Calculated properties

| Compound | Space group | System | Theory | Lattice contribution to the thermal conductivity along a within one grain of size 100 nm [W m-1 K-1] | Single-grain lattice thermal conductivity κl (b axis, 100 nm grain) [W m-1 K-1] | Single-grain lattice thermal conductivity κl (c axis, 100 nm grain) [W m-1 K-1] |
|---|---|---|---|---|---|---|
| Pd2MnO6 | No. 162 | T/K = 300 | r2SCAN+rVV10 | 63 | 63 | 3.0 |